Simulation summary

PBEsol+DMFT run on NbP2ScV2 (space group I4mm) finished: electronic heat capacity coefficient = 11.220 mJ/(mol K²)
r2SCAN, harmonic, at constant volume run on SrHfO3 (space group Pnma) finished: C_v (r2SCAN, harmonic, T = 298 K) = 102.0 J/(mol K); vs experimental value: heat capacity = 103.9 J/(mol K) (300 K)
PBEsol+DMFT run on ClCuI (space group C2/m) finished: electronic heat capacity coefficient = 2.499 mJ/(mol K²)
DFT-r2SCAN run on Mg5In2Al (space group I4/mmm) finished: ΔE_hull = 47 meV atom⁻¹, E_coh = 2.18 eV per atom, density of states at the Fermi energy = 0.39 per eV per atom, unenhanced Sommerfeld coefficient γ = 7.36 mJ/(mol K²), ρ_calc = 3.61 g/cm^3
DFT-r2SCAN run on As3Ca2CuZn2 (space group P6_3/mmc) finished: entropy of lattice vibrations at 50 K = 28.0 J/(mol K), entropy of lattice vibrations at 100 K = 96.0 J/(mol K), entropy of lattice vibrations at 200 K = 207.2 J/(mol K), entropy of lattice vibrations at 298 K = 280.8 J/(mol K), entropy of lattice vibrations at 600 K = 416.8 J/(mol K), entropy of lattice vibrations at 1000 K = 517.6 J/(mol K)
DFT-r2SCAN run on B2FeMg2Ni5 (space group P4/mbm) finished: ΔE_hull = 45 meV atom⁻¹, E_coh = 4.63 eV per atom, density of states at the Fermi energy = 0.48 per eV per atom, unenhanced Sommerfeld coefficient γ = 11.4 mJ/(mol K²), ρ_calc = 6.43 g/cm^3
a learned potential, harmonic, at constant volume, without any electrons' part, on a structure that the potential relaxed and DFT didn't run on Na3Cu2NbO6 (space group C2/m) finished: harmonic phonon heat capacity at 298 K calculated with a machine-learned potential = 241 J/(mol K)
r2SCAN+U run on C4KNi3O12 (space group R32) finished: ΔE_hull = 62 meV atom⁻¹, density of states at the Fermi energy = 0.26 per eV per atom, unenhanced Sommerfeld coefficient γ = 12.0 mJ/(mol K²), ρ_calc = 3.66 g/cm^3